Q: What does PBEsol+DMFT give for Ti2CN (Cmc21)?
A: The calculated bandgap is 0.0 eV.

In the lab, bulk As (amorphous) shows a band gap of 1.18 eV (300 K).
Q: What does r²SCAN+D3(BJ) give for a two-dimensional crystal of gray arsenic (3 ML)?
A: The calculated bandgap is 0.0 eV.

Q: What does HSE06 give for RhFe$_{4}$Nb (F-43m)?
A: The calculated bandgap is 0.0 eV.

Q: What does r2SCAN give for RuW$_{8}$ (I4/mmm)?
A: The calculated bandgap is 0.0 eV.

Task: estimate the r2SCAN result for SrCaSiO$_{4}$ (calcium strontium orthosilicate) (P2$_{1}$/m).
Answer: calculated bandgap 5.4 eV

Q: What does HSE06 give for Al$_{2}$InScN$_{4}$ (C2/m)?
A: The calculated bandgap is 3.2 eV.

Task: estimate the PBEsol result for AuLiP$_{2}$ (C2/m) (remark: doubtful: the gap is so narrow that the bands may be crossed or inverted).
Answer: calculated bandgap 0.0 eV

Q: What does HSE06 give for MnCaLiH$_{8}$ (I-4)?
A: The calculated bandgap is 3.6 eV.

Task: estimate the HSE06 result for GaScMgO$_{4}$ (Imma).
Answer: calculated bandgap 4.8 eV

Q: What does HSE06 give for HfNpCa$_{2}$N$_{4}$ (P2/m)?
A: The calculated bandgap is 0.9 eV.

Q: What does HSE06 give for OsPtBaO$_{6}$ (P312)?
A: The calculated bandgap is 0.8 eV.

Task: estimate the HSE06 result for NiLaSrO$_{4}$ (I4mm).
Answer: calculated bandgap 0.0 eV

Task: estimate the HSE06 result for Gd$_{2}$Cs$_{3}$Cl$_{9}$ (P-3m1).
Answer: calculated bandgap 5.8 eV

Q: What does r²SCAN+rVV10 give for TiO(NO$_{3}$)$_{2}$ (titanyl nitrate) (Pnma)?
A: The calculated bandgap is 2.8 eV.

Task: estimate the r²SCAN+D3(BJ) result for Sn$_{3}$S$_{2}$Se$_{4}$ (P-3m1) (P-3m1 ordered phase, 17% dissimilar pairs).
Answer: calculated bandgap 1.0 eV

Q: What does HSE06 give for Ni13Pt3 (Amm2)?
A: The calculated bandgap is 0.0 eV.

Q: What does vdW-DF3-opt1 give for InIr$_{4}$Sc$_{5}$ (P4/mmm)?
A: The calculated bandgap is 0.0 eV.

Task: estimate the HSE06 result for ZnMg$_{3}$O$_{4}$ (Pmmm).
Answer: calculated bandgap 4.9 eV

Q: What does WC give for In$_{4}$CsI$_{5}$ (I4/m)?
A: The calculated bandgap is 1.9 eV.

Q: What does HSE06 give for PtAgLiF$_{6}$ (P-31c)?
A: The calculated bandgap is 3.5 eV.

In experiments on AlSb (F-43m), the band gap is 1.62 eV (zincblende).
Q: What does HSE06 give for AlSb (aluminum antimonide) (F-43m)?
A: The calculated bandgap is 1.8 eV.

Q: What does HSE06 give for RbAu (rubidium auride) (Fm-3m)?
A: The calculated bandgap is 2.8 eV.

Task: estimate the r2SCAN result for Zn$_{2}$Ag$_{3}$Y$_{3}$ (P-62m).
Answer: calculated bandgap 0.0 eV

Q: What does r2SCAN give for Pd4Si (Cmmm)?
A: The calculated bandgap is 0.0 eV.